Computed values

UW₄C₄ (P4/m); r²SCAN; energy above the hull (EAH) 79 meV atom⁻¹; cohesive energy 7.70 eV atom⁻¹; DOS at the Fermi level 0.47 per eV per atom; unenhanced Sommerfeld coefficient γ 9.90 mJ/(mol K²); D_calc 15.35 g/cc; energy of formation including the spin-orbit interaction -0.165 eV atom⁻¹
TaZn₁₂ (I4/mmm); r²SCAN; energy above the hull (EAH) 63 meV atom⁻¹; cohesive energy 1.95 eV atom⁻¹; DOS at the Fermi level 0.21 per eV per atom; unenhanced Sommerfeld coefficient γ 6.6 mJ/(mol K²); D_calc 8.72 g/cc; energy of formation including the spin-orbit interaction 0.026 eV atom⁻¹
Hf₂Ni₉Te (P4/mmm); r²SCAN; energy above the hull (EAH) 100 meV atom⁻¹; cohesive energy 5.03 eV atom⁻¹; DOS at the Fermi level 0.37 per eV per atom; unenhanced Sommerfeld coefficient γ 10.4 mJ/(mol K²); D_calc 11.05 g/cc; energy of formation including the spin-orbit interaction -0.289 eV atom⁻¹
Y2ZnGa (Fm-3m); r²SCAN; energy above the hull (EAH) 30 meV atom⁻¹; cohesive energy 3.69 eV atom⁻¹; DOS at the Fermi level 0.61 per eV per atom; unenhanced Sommerfeld coefficient γ 5.76 mJ/(mol K²); D_calc 5.75 g/cc
Ti₄Co₃Cu (Pmmm); r²SCAN; energy above the hull (EAH) 32 meV atom⁻¹; cohesive energy 4.91 eV atom⁻¹; DOS at the Fermi level 0.55 per eV per atom; unenhanced Sommerfeld coefficient γ 10.48 mJ/(mol K²); D_calc 6.58 g/cc
CrRh5Pd2 (I4/mmm); r²SCAN; energy above the hull (EAH) 28 meV atom⁻¹; cohesive energy 4.91 eV atom⁻¹; DOS at the Fermi level 1.05 per eV per atom; unenhanced Sommerfeld coefficient γ 19.84 mJ/(mol K²); D_calc 11.63 g/cc
Na₂PuSnSe₄ (P2/m); r²SCAN+rVV10; energy above the hull (EAH) 26 meV atom⁻¹; cohesive energy 3.80 eV atom⁻¹; DOS at the Fermi level 0.29 per eV per atom; unenhanced Sommerfeld coefficient γ 5.52 mJ/(mol K²); D_calc 5.85 g/cc; energy of formation including the spin-orbit interaction -1.261 eV atom⁻¹
LuNiAl₂ (Cmcm); r²SCAN; energy above the hull (EAH) 0.0 meV atom⁻¹; cohesive energy 4.72 eV atom⁻¹; DOS at the Fermi level 0.37 per eV per atom; unenhanced Sommerfeld coefficient γ 3.48 mJ/(mol K²); D_calc 7.13 g/cc